First-principles data

Q: What does DFT (PBEsol) give for orthorhombic NbWC2 (Pmm2) ((1,1) superlattice)?
A: The density of electronic states g(E) within roughly 0.4 eV on either side of the Fermi level is 0.571 states/eV per atom.

Task: estimate the DFT (r2SCAN) result for orthorhombic Rb4BaSi3O9 (Ama2).
Answer: average Bader volume of Rb 24.6 Å^3, average Bader volume of Ba 24.4 Å^3, average Bader volume of Si 2.9 Å^3 and average Bader volume of O 17.6 Å^3

Task: estimate the PET-OMat-S (machine-learned potential) result for the (0001) surface of CaAu3Zn3 (P63/m) (4.2 Å film).
Answer: E_surf 0.67 J m⁻²

Q: What does DFT (r2SCAN) give for tetragonal BaPdZnAs2 (I-4m2)?
A: The average volume per atom is 22.3 Å^3/atom.

Q: What does r²SCAN+rVV10 give for trigonal ordered Ga0.25Al0.75P (P3m1) (temperature: 300, grain: 20)?
A: The lattice thermal conductivity κ_L in the c direction at room temperature from the phonon BTE with the r2SCAN functional is 37.60 W m⁻¹ K⁻¹.

Task: estimate the r²SCAN+D3(BJ) result for a W_Nb center in monoclinic PdNb2S6 (C2/m) (1/6 substitution).
Answer: lattice parameter a 11.84 Å, unit-cell parameter b 3.258 Å, length of lattice vector c 9.894 Å, average bond length at the dopant site (7 nearest neighbors) 2.452 Å and relative change in mean atomic volume -0.755 %

Task: estimate the G₀W₀@r²SCAN result for LiYH4 (Pban).
Answer: theoretical difference between the direct and fundamental G0W0 band gaps without excitonic effects 0.40 eV

Task: estimate the r²SCAN+rVV10 with HSE06 band edges result for a Sn_In center in tetragonal ordered In0.5Al0.5Sb (P-4m2) (remark: further charges may be stable).
Answer: unpaired-electron count n_unp at a net charge of +1 0.00 and unpaired-electron count n_unp at a net charge of 0 1

Q: What does r²SCAN with HSE06 band edges give for N on O's site in CaSi2O5 (P-1) (site 2i at 0.48 0.28 0.12, in the growth that favours it most)?
A: The ΔE_f(q = +2) with the Fermi energy at the VBM is 0.33 eV, the ΔE_f(q = 0) with the Fermi energy at the VBM is 2.55 eV and the ΔE_f(q = -1) with the Fermi energy at the VBM is 4.57 eV.

Task: estimate the DFT (r2SCAN) result for orthorhombic Sm(OH)2Cl (Pnma).
Answer: hole effective mass along [001] 0.99 m₀, effective mass of holes in the b direction 3.2 m₀ and hole effective mass along the a axis 3.7 m₀

Task: estimate the DFT (r2SCAN) result for tetragonal SrIrN (P42/mmc).
Answer: bulk elastic modulus 120 GPa

Task: estimate the DFT (r2SCAN) result for the (100) face of tetragonal Pu2Ni2In (P4/mbm) (t_film = 3.5 Å) (remark: not the ground state).
Answer: magnetization M 2.24 μB/atom

Q: What does DFT (r2SCAN) give for triclinic BiNpO4(OH)2 (P-1)?
A: The E_hull is 75 meV per atom, the atomization energy per atom is 4.62 eV/atom, the ρ_calc is 7.02 g/cc and the formation enthalpy with spin-orbit coupling is -1.766 eV/atom.

Task: estimate the r²SCAN+U result for orthorhombic FePd3O6 (Cmmm).
Answer: ⟨q_Bader⟩(Fe) 1.54 e, ⟨q_Bader⟩(Pd) 1.32 e and ⟨q_Bader⟩(O) -0.91 e

Q: What does r²SCAN + SOC give for Na3Ga(SO4)3 (R-3)?
A: The valence-band spin-splitting energy is 0.00 meV, the k-linear spin-splitting coefficient of the valence band is 0.00 eV Å, the spin-orbit-induced spin splitting in the conduction band is 0.00 meV and the conduction-band spin-splitting coefficient α is 0.00 eV Å.

Q: What does HSE06+D3 give for a two-dimensional crystal of Te2As2S (two monolayers in the same orientation, tellurium above tellurium)?
A: The theoretical band gap is 1.19 eV.